{"formula": "vertical WSeS/Mo0.25W0.75Se2 heterostructure of monolayers", "xc": "r²SCAN+rVV10", "areal binding energy [meV/Å²]": 17.56, "interlayer spacing [Å]": 3.463, "interfacial dipole [eV]": 0.032}